DFT results

HfO2 [Pca21], interstitial Ar by r2SCAN with HSE06 band edges -> unpaired electrons (charge +4) 0.00, unpaired electrons (charge +3) 1, unpaired electrons (charge +2) 0.00, unpaired electrons (charge 0) 0.00, unpaired electrons (charge -1) 1, unpaired electrons (charge -2) 0.00
zinc-blende GeSi [F-43m], N on Ge's site by r2SCAN with HSE06 band edges -> unpaired electrons (charge 0) 1, unpaired electrons (charge -1) 0.00
tetragonal In2S3 [I41/amd], P at the S position, Wyckoff position 16h (0, 0.02, 0.41) by r2SCAN with HSE06 band edges -> unpaired electrons (charge +1) 2, unpaired electrons (charge 0) 1, unpaired electrons (charge -1) 0.00
cubic Lu2O3, Cl at the O position by r2SCAN with HSE06 band edges -> unpaired electrons (charge +1) 0.00, unpaired electrons (charge 0) 1, unpaired electrons (charge -1) 0.00
boron subarsenide (B6As), Sn at the As position by r2SCAN with HSE06 band edges (remark: further charges may be stable) -> unpaired electrons (charge 0) 1, unpaired electrons (charge -1) 0.00
tetragonal BaSr2GaO4F [I4/mcm], O monovacancy by r2SCAN with HSE06 band edges (remark: further charges may be stable) -> unpaired electrons (charge +2) 0.00, unpaired electrons (charge +1) 1, unpaired electrons (charge 0) 0.00
Hf2ZrPt4Sb4 [I-42m], Sb vacancy, site 4e at 0 0 0.27 by r2SCAN with HSE06 band edges -> unpaired electrons (charge +1) 0.00, unpaired electrons (charge 0) 1, unpaired electrons (charge -1) 0.00, unpaired electrons (charge -2) 1
Cd(HF)(AsF6)2 [P21/c], In on Cd's site by r2SCAN with HSE06 band edges -> unpaired electrons (charge +1) 0.00, unpaired electrons (charge 0) 1, unpaired electrons (charge -1) 0.00
orthorhombic Ta3N5 [Cmcm], Fe at the Ta position, Wyck. 8f, x/a = 0, y/b = 0.13, z/c = 0.56 by r2SCAN with HSE06 band edges (remark: further charges may be stable) -> unpaired electrons (charge +2) 3, unpaired electrons (charge -1) 4, unpaired electrons (charge -2) 5, unpaired electrons (charge -3) 4
tetragonal ordered Mg0.2Cd0.8Se [I-4], N at the Se position, 8g site at (0.1, 0.8, 0.76) by r2SCAN+rVV10 with HSE06 band edges -> unpaired electrons (charge +2) 1, unpaired electrons (charge +1) 0.00, unpaired electrons (charge 0) 1, unpaired electrons (charge -1) 0.00
monoclinic Ge2SiAs3 [C2/m], O at the As position, Wyckoff 4i, at 0.34 0 0.33 in direct coordinates by r2SCAN+rVV10 with HSE06 band edges -> unpaired electrons (charge +1) 0.00, unpaired electrons (charge 0) 1, unpaired electrons (charge -1) 0.00
monoclinic MgTi2O2(PO4)2 [P21/c], interstitial O by r2SCAN with HSE06 band edges -> unpaired electrons (charge +2) 2, unpaired electrons (charge +1) 1, unpaired electrons (charge 0) 0.00, unpaired electrons (charge -2) 0.00
tetragonal Sc2TeO6 [P42/mnm], Te monovacancy by r2SCAN with HSE06 band edges -> unpaired electrons (charge -4) 0.00, unpaired electrons (charge -6) 0.00
rock-salt PbSe, Se monovacancy by r2SCAN+rVV10 with HSE06 band edges (remark: further charges may be stable) -> unpaired electrons (charge +2) 0.00, unpaired electrons (charge +1) 1, unpaired electrons (charge 0) 0.00
rhombohedral TlCd(NO2)3 [R3], interstitial O by r2SCAN with HSE06 band edges -> unpaired electrons (charge +1) 1, unpaired electrons (charge 0) 0.00, unpaired electrons (charge -1) 1, unpaired electrons (charge -2) 0.00
InSiO3 [P-31m], F on O's site by r2SCAN with HSE06 band edges -> unpaired electrons (charge +1) 0.00, unpaired electrons (charge 0) 1, unpaired electrons (charge -1) 0.00